crystal & symmetry & method & absorption of a small sphere in water (400 to 700 nm) [μm²/μm³] & absorption of a small sphere in water (700 to 1350 nm) [μm²/μm³] \\
\hline
La₄IrTeS₂ & P2/m & r2SCAN+rVV10 & 10 & 13 \\
IrPtZn6 & Pmm2 & r2SCAN & 18 & 4.3 \\
ScHfCu₂Al₄ & Amm2 & r2SCAN & 13 & 4.6 \\
Ni₄Al₃Si & P4/mmm & r2SCAN & 18 & 10 \\
Ti3Zn & Pmmn & r2SCAN & 14 & 4.2 \\
La₂Ag₃Ga & Pmm2 & r2SCAN & 28 & 5.6 \\
CrCo₂Ni & P4/mmm & r2SCAN & 8.6 & 2.9 \\
RhAuSn4 & P4/mmm & r2SCAN & 14 & 5.0 \\
CaZn₂In & Pmma & r2SCAN & 14 & 4.1 \\
SrAgIn2 & R3m & r2SCAN & 20 & 6.3 \\
CoCu2Al8 & C2/m & r2SCAN & 9.5 & 3.0 \\
YScAl & P-62m & r2SCAN & 25 & 5.3 \\
IrIn5 & I4/mcm & r2SCAN & 9.2 & 3.8 \\
Sc2MgInN & P4/mmm & r2SCAN & 13 & 5.2 \\
Hf4Al3C6 & P63/mmc & r2SCAN & 11 & 8.5 \\
Hf4GaC2S & P-6m2 & r2SCAN & 17 & 5.3 \\
ScRuAl & Pnma & r2SCAN & 12 & 4.7 \\
RuPdGa₂ & P4/mmm & r2SCAN & 17 & 6.2 \\
Mg4RhPtSi2 & P-6m2 & r2SCAN & 17 & 6.0 \\
Y₅NS₅ & C2/m & r2SCAN & 7.5 & 28 \\
NdOs4Sb12 & Im-3 & r2SCAN & 7.3 & 2.5 \\
LaIn₂Ge₂ & P-3m1 & r2SCAN & 12 & 4.3 \\
HfTa5Mo6 & Immm & r2SCAN & 14 & 4.0 \\
Mg₂GaSn₃ & P4/mmm & r2SCAN & 6.7 & 1.5 \\
Sr₂NiAuSn₄ & Amm2 & r2SCAN & 16 & 8.4 \\
Cr₂MnSi & Immm & r2SCAN & 7.7 & 2.7 \\
SrMgAl & C2/m & r2SCAN & 19 & 5.1 \\
Ta₆MoOs & I4/mmm & r2SCAN & 12 & 4.9 \\
Ca₃Mg₇Ag₂ & R-3m & r2SCAN & 31 & 2.2 \\
Zr₄CoGa₁₂ & Im-3m & r2SCAN & 13 & 4.2 \\
NbPd₁₂In₃ & P4/mmm & r2SCAN & 13 & 3.0 \\
Ti3ZnAl2 & P4/mmm & r2SCAN & 16 & 6.0 \\